First-principles data

Calculations on Cr3Si-type V3Ge (wavelength: 633, thickness: 10) with DFT (PBEsol) yield a lowest principal plasma energy of 3.47 eV, an intermediate principal plasma energy normalized to the largest of 1, a reflectance (633 nm) of 62 %, a LSPR quality factor −ε′/ε″ (λ = 633 nm) of 0.06, a CIELAB lightness of 82 and a CIELAB a* of 1. With DFT (PBEsol), we obtain for V2MoMn in F-43m a DOS near EF (about ±0.2 eV) of 0.545 states/eV per atom, a ⟨vF⟩ of 4.931 10⁵ m/s, a GH of 98.50 GPa, a Hill-averaged Young's modulus of 261.0 GPa, a stiffness matrix element C11 of 446.4 GPa and a stiffness matrix element C12 of 149.7 GPa. Calculations on Sc6In3PN2 in C2/m with PET-OMat-S (machine-learned potential) yield a formation energy of -1.08 eV atom⁻¹. With DFT (r2SCAN), we obtain for PrSiP3 in Pna21 (remark: 4f levels left out) an energy above hull (E_hull) of 0.0 meV atom⁻¹ and a crystal density of 4.02 g/cc. With HSE06+D3(BJ), we obtain for VN2S6 in R3 ((0001)-plane biaxial strain: +0.75%) a computed band gap of 0.00 eV. Calculations on GaSBr in R3m with HSE06+D3 yield a computed band gap of 2.65 eV. Calculations on electrons in Ba3YInS6 in R-3c with r²SCAN with spin–orbit coupling yield a S (300 K, doping 1e+18 cm⁻³) of -475 μV/K, a S (300 K, doping 1e+19 cm⁻³) of -285 μV/K and a S (300 K, doping 1e+20 cm⁻³) of -152 μV/K. Calculations on Mg6PdIn2 in P-62m with DFT (r2SCAN) yield an unsigned quadrupole coupling constant (QCC) of In of 232 MHz and a highest In NQR frequency of 38.7 MHz. Calculations on In (110) [I4/mmm] deposited on MgSb2O6 (100) [P42/mnm], fit 2 with r²SCAN+rVV10 (remark: this method failed a lab check: work of separation) yield an ideal work of separation of 1.19 J/m². With r²SCAN with HSE06 band edges, we obtain for Li on Rb's site in Rb2Li2SiO4 in P-1 (site 2i at 0.29 0.73 0.02, in the growth that favours it most) a formation energy (charge -1, Fermi level at VBM) of 6.36 eV. Calculations on YCuAl2 in Cmcm with DFT (r2SCAN) yield a shear modulus of 44.8 GPa, a Young's modulus of 115 GPa, a Poisson coefficient of 0.29, a crystal density of 4.53 g/cc, a bulk modulus −V(∂P/∂V) of 89.1 GPa and a universal elastic anisotropy (AU) of 1.6. With DFT (r2SCAN), we obtain for BaSrNi4Sn2 in P-6m2 an average Bader charge of Ba of 1.21 e, an average Bader charge of Sr of 1.37 e, an average Bader charge of Ni of -0.51 e and an average Bader charge of Sn of -0.27 e. Calculations on Na2AuAs in Cmcm with r²SCAN shifted to the HSE06 gap yield a refractive index n along [100] at λ = 589 nm of 3.00, a refractive index for 589 nm light polarised parallel to the b-axis of 4.16 and a refractive index at 589 nm for light polarized along c of 1.74. Calculations on Rh7Ge in Fm-3m with DFT (r2SCAN) yield a shear modulus of 131 GPa, a Young's modulus of 338 GPa, a Poisson coefficient of 0.29, a crystal density of 12 g/cc, a bulk modulus −V(∂P/∂V) of 263 GPa and a universal elastic anisotropy (AU) of 0.44. With r²SCAN+U, we obtain for AcCoAsO6 in C2 an absolute local spin moment on Co including SOC of 0.93 Bohr magnetons. Calculations on LiVP2O7 (lithium vanadium diphosphate) in P21 with r²SCAN+U and HSE06 yield a C44 of 64.6 GPa, a C55 of 40.0 GPa, a C66 of 67.4 GPa, a C15 of -24.5 GPa, a C25 of -23.3 GPa and a C35 of -22.5 GPa.